Task: estimate the DFT-PBEsol result for orthorhombic MgCd5HfO8 [Immm].
Answer: effective mass of electrons 0.19 mₑ

Q: What does DFT-r2SCAN give for orthorhombic Sc3ZrN4 [Cmmm]?
A: The plasma frequency is 5.1 eV, the root-mean-square Fermi velocity is 0.87 ×10⁶ m/s, the N_↑(EF) + N_↓(EF) is 0.15 per eV per atom, the dimensionless electron–phonon coupling (EPC) strength λ is 0.28, the transport e-ph coupling strength (λtr) is 0.35 and the phonon energy at 50% of the integrated transport EPC strength λtr is 57 meV.

Q: What does DFT-r2SCAN give for Nb6AlSn [Pm-3]?
A: The E_f is -0.22 eV/atom.

Task: estimate the r²SCAN + SOC result for α-sodium disulfide (remark: The undoped crystal's own electrons and holes change the coefficient by 10 μV/K or more up to 10¹⁸ per cm³ at 900 K, and the second set's often at heavier doping and lower temperature too. Those values hang on the gap, and on giving electrons and holes the same relaxation time. r2SCAN usually makes a gap too narrow. HSE06 gives these bands a gap of 1.89 eV).
Answer: intrinsic Seebeck coefficient at 600 K with DOS scattering -793 μV/K and intrinsic Seebeck coefficient at 900 K with DOS scattering -568 μV/K

Task: estimate the optB86b-vdW result for rhombohedral C6H18Cr2N12 [R-3] (under 4 GPa).
Answer: total magnetic moment per atom 0.16 μ_B/atom

Q: What does DFT-HSE06 give for W on Ta's site in LiTa3O8 [C2/c] (site 8f at 0.24 0.09 0.75)?
A: The transition level ε(0/1+) measured from the VBM is 3.94 eV, the transition level ε(0/1+) measured down from the CBM is 1.00 eV, the transition level ε(1-/0) measured from the VBM is 4.30 eV, the transition level ε(1-/0) measured down from the CBM is 0.64 eV, the transition level ε(2-/1-) measured from the VBM is 4.52 eV and the transition level ε(2-/1-) measured down from the CBM is 0.42 eV.

Task: estimate the r²SCAN+rVV10 result for SrTiO3 (100) deposited on ScNiSb (100).
Answer: interfacial work of separation 1.65 J/m2, shortest interatomic distance across the interface 1.83 Å and interface dipole Δ 0.0242 eV

Q: What does r²SCAN+U give for triclinic BaCo4InO7 [P1]?
A: The E_f is -1.65 eV/atom.